Compound, Symmetry, Theory, Result
TlAgI2, I4/mcm, PBE, unit cell volume (16 atoms) 569.9 Å³; volume per atom 35.62 Å³
Sc2OsPb, Fm-3m, r2SCAN, unit cell volume 312.5 Å³; number of atoms in the cell 16
Al2TeSe2, I4_1md, r2SCAN+rVV10, unit cell volume 564.0 Å³; number of formula units Z 4; volume per atom 28.20 Å³
MoMn, Pm-3m, MACE-MPA-0 (machine-learned potential), unit cell volume (Z = 1) 26.47 Å³; volume per atom 13.23 Å³